First-principles data

r2SCAN+rVV10 run on non-crystalline Ge28As41Se31 (remark: a learned potential made the glass; this method failed its lab check; its conductivities tend to be low) finished: Allen–Feldman κ at 600 K = 0.184 W/mK